First-principles data

Crystal & Space group & Functional & Remark & Result \\
\hline
HfB & Cmcm & DFT-LDA & - & cell volume (8 atoms) 99.23 Å³ \\
MnNi$_2$Ga & P4/mmm & SevenNet-0 (machine-learned potential) & doubtful: it relaxed to a cell whose proportions differ from the given one's by over 8% & cell volume 48.58 Å³; number of atoms in the cell 4 \\
HfCrRuAl & F-43m & SevenNet-0 (machine-learned potential) & - & unit-cell volume (16 atoms) 241.0 Å³ \\
BeCd$_2$HgTe$_4$ & Pm & PET-OMAD-S (machine-learned potential) & - & unit cell volume (8 atoms) 246.4 Å³; volume per atom 30.81 Å³ \\
Sc$_2$Al$_3$SiGe & P1 & r2SCAN meta-GGA & - & cell volume V (7 atoms) 120.8 Å³ \\
NaMn$_2$F$_6$ & P-31c & DFT (PBE) & - & cell volume V 229.1 Å³; number of atoms in the cell 18; volume per atom 12.73 Å³ \\
rock-salt PbSe & - & HSE06+D3 & - & cell volume V 223.0 Å³; number of atoms in the cell 8; volume per atom 27.88 Å³ \\
Hf2AuN & Cmcm & r2SCAN meta-GGA & - & cell volume (16 atoms) 247.7 Å³ \\